When NiPt2Fe (P2/m) is calculated with PET-OMat-S (machine-learned potential), the unit cell volume is 55.13 Å³ and the number of atoms in the cell is 4.
When Ca3NaF6 (R-3m) is calculated with rev-vdW-DF2, the unit cell volume (hexagonal axes, 30 atoms) is 485.7 Å³.
When B2NP (R3m) is calculated with DFT-PBE, the unit cell volume (hexagonal axes, Z = 3) is 106.4 Å³.
When Bi2AlSr (P4/mmm) is calculated with DFT-r2SCAN, the unit cell volume is 118.4 Å³, the number of atoms in the cell is 4 and the volume per atom is 29.59 Å³.